First-principles data

YTe2 (yttrium telluride) [P4/nmm, no. 129] | r²SCAN + SOC (remark: The undoped crystal's own electrons and holes change the coefficient by 10 μV/K or more up to 10²⁰ per cm³ at 300 K, up to 10²¹ at 600 K and up to 10²¹ at 900 K, and the second set's often at heavier doping and lower temperature too. Those values hang on the overlap, and on giving electrons and holes the same relaxation time. r2SCAN can close a real gap) | undoped carriers of each sign (300 K) 2.9e+21 per cm³ | undoped carriers of each sign (600 K) 2.9e+21 per cm³ | undoped carriers of each sign (900 K) 2.9e+21 per cm³
non-crystalline Zr0.94Al0.06O1.97 | r²SCAN+rVV10 (remark: a learned potential made the glass) | density 5.402 g/cm³ | Young's modulus 142.634 GPa | mean coordination of the cations 6.471 | mean bond length 2.120 Å | formation energy -3.642 eV/atom
RaPo [Fm-3m, no. 225] | r²SCAN+rVV10 | electron density of states mass 0.95 m_e | effective density of conduction states at 300 K 2.3e+19 per cm³ | distance to the next conduction band 1.41 eV | hole mass 0.69 m_e | hole density of states mass 1.7 m_e | effective density of valence states at 300 K 5.7e+19 per cm³
Hf2Cr4Si5 [Ibam] | DFT-r2SCAN | plasma frequency 1.71 eV | rms Fermi velocity 1.85 ×10⁵ m/s | resistivity times mean free path 33.9 ×10⁻¹⁶ Ω m² | lowest plasma frequency 1.14 eV | highest plasma frequency 2.41 eV | resistivity times mean free path along best axis 19.6 ×10⁻¹⁶ Ω m²